Calculated properties

Formula	Space group	Method	Result
orthorhombic YMgInSn	Pmmm	DFT-r2SCAN	EFG V_zz (Y) -1.13 ×10²¹ V/m²; η_Q(Y) 0.18; EFG V_zz (Mg) 0.71 ×10²¹ V/m²; η_Q(Mg) 0.54; Mg quadrupolar coupling magnitude 3.40 MHz; highest-frequency Mg NQR line 0.970 MHz
monoclinic chromium antimony trisulfide	P2_1/m	r2SCAN+rVV10	EFG V_zz (Cr) 1.05 ×10²¹ V/m²; η_Q(Cr) 0.55; Cr quadrupolar coupling magnitude 3.81 MHz; highest-frequency Cr NQR line 2.00 MHz; EFG V_zz (Sb) -13.8 ×10²¹ V/m²; η_Q(Sb) 0.34
triclinic AgGeF6	P-1	DFT-r2SCAN	EFG V_zz (Ag) -23.9 ×10²¹ V/m²; η_Q(Ag) 0.07; EFG V_zz (Ge) -7.86 ×10²¹ V/m²; η_Q(Ge) 0.06; Ge quadrupolar coupling magnitude 37.2 MHz; highest-frequency Ge NQR line 6.21 MHz
trigonal Y2Pt6Ge	P-3m1	DFT-r2SCAN	EFG V_zz (Y) 2.66 ×10²¹ V/m²; η_Q(Y) 0.00; EFG V_zz (Ge) -7.29 ×10²¹ V/m²; η_Q(Ge) 0.00; Ge quadrupolar coupling magnitude 34.5 MHz; highest-frequency Ge NQR line 5.76 MHz
triclinic RbAg2(CO3)2	P-1	DFT-r2SCAN	EFG V_zz (Rb) -7.75 ×10²¹ V/m²; η_Q(Rb) 0.75; Rb quadrupolar coupling magnitude 25.0 MHz; highest-frequency Rb NQR line 13.6 MHz; EFG V_zz (Ag) -7.24 ×10²¹ V/m²; η_Q(Ag) 0.56
Ta3Be2B4	C2/m	DFT-r2SCAN	EFG V_zz (Be) -0.03 ×10²¹ V/m²
C17H14AuClN2	P-1	r2SCAN+rVV10	EFG V_zz (Cl) 14.5 ×10²¹ V/m²; η_Q(Cl) 0.03; Cl quadrupolar coupling magnitude 28.6 MHz; highest-frequency Cl NQR line 14.3 MHz
monoclinic NH4CuPO4·H2O	P2_1/c	r2SCAN+U+rVV10	EFG V_zz (N) 0.59 ×10²¹ V/m²; η_Q(N) 0.75; N quadrupolar coupling magnitude 0.289 MHz; highest-frequency N NQR line 0.271 MHz; EFG V_zz (Cu) -15.5 ×10²¹ V/m²; η_Q(Cu) 0.26
trigonal AgBiCr2O8	P-3m1	DFT-r2SCAN	EFG V_zz (Ag) -4.13 ×10²¹ V/m²; η_Q(Ag) 0.00; EFG V_zz (Bi) -4.37 ×10²¹ V/m²; η_Q(Bi) 0.00; Bi quadrupolar coupling magnitude 44.6 MHz; highest-frequency Bi NQR line 7.43 MHz
orthorhombic Y2PdPt	Pmn2_1	DFT-r2SCAN	EFG V_zz (Pd) -7.60 ×10²¹ V/m²; η_Q(Pd) 0.30; Pd quadrupolar coupling magnitude 121 MHz; highest-frequency Pd NQR line 35.8 MHz
CsBiMgI6	P312	r2SCAN+rVV10	EFG V_zz (Cs) -4.37 ×10²¹ V/m²; η_Q(Cs) 0.00; Cs quadrupolar coupling magnitude 0.363 MHz; highest-frequency Cs NQR line 0.078 MHz; EFG V_zz (Bi) -1.44 ×10²¹ V/m²; η_Q(Bi) 0.00
monoclinic Na3Mn2TaSe6	C2/m	DFT-r2SCAN	EFG V_zz (Mn) 0.146 ×10²¹ V/m²; η_Q(Mn) 0.07; Mn quadrupolar coupling magnitude 1.17 MHz; highest-frequency Mn NQR line 0.350 MHz; EFG V_zz (Ta) -1.33 ×10²¹ V/m²; η_Q(Ta) 0.36
tetragonal NbFe2Pt	P4/mmm	DFT-r2SCAN	EFG V_zz (Nb) 1.55 ×10²¹ V/m²; η_Q(Nb) 0.00; Nb quadrupolar coupling magnitude 12.0 MHz; highest-frequency Nb NQR line 1.99 MHz; EFG V_zz (Fe) -2.46 ×10²¹ V/m²; η_Q(Fe) 0.81
monoclinic K3FeO3	C2/m	r2SCAN+U	EFG V_zz (Fe) 8.40 ×10²¹ V/m²; η_Q(Fe) 0.28
tetragonal BYNO	I4/m	DFT-r2SCAN	EFG V_zz (Nb) 0.151 ×10²¹ V/m²; η_Q(Nb) 0.00; Nb quadrupolar coupling magnitude 1.17 MHz; highest-frequency Nb NQR line 0.195 MHz
orthorhombic Ca2CoB10	Pbam	DFT-r2SCAN	EFG V_zz (Ca) 1.24 ×10²¹ V/m²; η_Q(Ca) 0.53; Ca quadrupolar coupling magnitude 1.22 MHz; highest-frequency Ca NQR line 0.254 MHz; EFG V_zz (Co) -10.4 ×10²¹ V/m²; η_Q(Co) 0.10